Simulation summary

With r²SCAN, we obtain for Pb₃Zn₂S₃Se₂ in R-3m a unit cell volume (hexagonal axes) of 695.9 Å³, a number of atoms in the cell of 30 and a volume per atom of 23.20 Å³.
With PET-OMat-S (machine-learned potential), we obtain for Al₃Co₄Ti in P4/mmm a unit cell volume (8 atoms) of 95.99 Å³ and a volume per atom of 12.00 Å³.
Calculations on IrRu in P-6m2 with GGA-PBEsol yield a unit cell volume of 27.36 Å³ and a number of atoms in the cell of 2.
With HSE, we obtain for Ba5Al6 in P-6m2 a unit cell volume of 358.5 Å³ and a number of atoms in the cell of 11.
Calculations on diamond (carbon) with GGA-PBEsol yield a unit cell volume of 44.78 Å³ and a number of atoms in the cell of 8.
Calculations on magnesium zirconate in R3c with rigid-ion Morse (force field) yield a unit cell volume (hexagonal axes, 30 atoms) of 352.1 Å³.
Calculations on Au₈Nb in I4/mmm with PET-OMAD-S (machine-learned potential) yield a unit cell volume (Z = 2) of 306.4 Å³ and a volume per atom of 17.02 Å³.
Calculations on MnHgS₂ in C2/m with r²SCAN yield a unit cell volume of 174.2 Å³, a number of formula units Z of 2 and a volume per atom of 21.78 Å³.
Calculations on MoV₃ in Fm-3m with MACE-MPA-0 (machine-learned potential) yield a unit cell volume of 223.5 Å³, a number of atoms in the cell of 16 and a volume per atom of 13.97 Å³.
With r2SCANh, we obtain for In₄ZnMgGe₂N₈ in P1 a unit cell volume of 213.1 Å³ and a number of formula units Z of 1.
Calculations on SiGe₄C₃ in I-42m with HSE yield a unit cell volume of 223.4 Å³ and a number of atoms in the cell of 16.
With MACE-MPA-0 (machine-learned potential), we obtain for Bi₂Ca₂O₅ in P2₁/c a unit cell volume of 307.2 Å³, a number of formula units Z of 2 and a volume per atom of 17.07 Å³.